Calculated properties

germanium monosulfide (No. 44) by r2SCAN+rVV10 → principal component of the electric field gradient at the germanium site -9.42 ×10²¹ V/m², asymmetry parameter of the electric field gradient at Ge 0.09, Ge NQCC (absolute value) 44.7 MHz, highest Ge NQR frequency 7.44 MHz, principal component of the electric field gradient at the sulfur site -6.54 ×10²¹ V/m², asymmetry parameter of the electric field gradient at S 0.20
Tl3ReClF6 (No. 127) by r2SCAN meta-GGA → principal component of the electric field gradient at the rhenium site 3.86 ×10²¹ V/m², asymmetry parameter of the electric field gradient at Re 0.17, Re NQCC (absolute value) 181 MHz, highest Re NQR frequency 54.0 MHz, principal component of the electric field gradient at the chlorine site 0.96 ×10²¹ V/m², asymmetry parameter of the electric field gradient at Cl 0.00